Simulation summary

Compound & Symmetry & System & Theory & Remark & Result \\
\hline
Ta₂ZrMgO₈ & P2, No. 3 & O-site N (N(O)) (site 2 of 4), site fraction 1/16 & N12 & - & calculated HOMO-LUMO gap 0.815 eV \\
MgZn3O4 & Pmn21 & neutral Zn vacancy, site 4b at 0.25 0.33 0.5, Zn-rich & r2SCAN & - & defect formation energy 6.47 eV \\
Tl2ZrBr6 & R-3 & - & rVV10 & - & atomic volume 32.4 Å^3/atom \\
Ga₂Pd₂ZrMg & P3̄m1, No. 164 & - & r2SCAN & - & bulk elastic modulus 109 GPa \\
Y6WBi2 & P-62m & - & r2SCAN+rVV10 & - & ΔEf -0.45 eV/atom \\
AgCa₂F₆ & P1̄, No. 2 & - & r2SCAN & - & energy above hull (E_hull) 39 meV/atom; cohesive energy per atom 4.61 eV/atom; density 4.10 g/cc \\
Ru₂FeTa₃ & Cmmm, No. 65 & - & r2SCAN & - & unsigned on-site spin magnetic moment (Fe, w/ SOC) 2.19 μ_B \\
PuTl₂RbBr₆ & P2₁/c, No. 14 & - & r2SCAN+U & - & magnetic moment 0.50 μB per atom \\
Au₃La₂Ge & Fmmm, No. 69 & - & r2SCAN & - & density of states at the Fermi level 0.56 per eV per atom \\
P42/mnm TaO2(100) on R-3c IrF3(0001) & - & - & r2SCAN+rVV10 with HSE06 band edges & this method failed a lab check: a barrier's change between two metals on one substrate & Schottky barrier height for electrons 1.63 eV; Schottky barrier height for holes 1.60 eV \\
Zr4CuInC2 & P-6m2 & - & r2SCAN & - & ΔEf -0.63 eV/atom \\
AgCoTe₄ & P2/m, No. 10 & - & BEEF-vdW & - & softest optical mode frequency at q = 0 (negative if unstable) 51.86 cm-1 \\